Q: What does derived from the RPA on the spins' coupling (on r2SCAN+U's orbitals) give for LaMn3Cr4O12 in Im-3?
A: The ΔE_RPA = E(FM) − E(lowest antiparallel order) is 8.4 meV per magnetic atom.